DFT results

When TiPdSi in Pnma is calculated with HSE, the unit cell volume is 174.8 Å³, the number of formula units Z is 4 and the volume per atom is 14.57 Å³.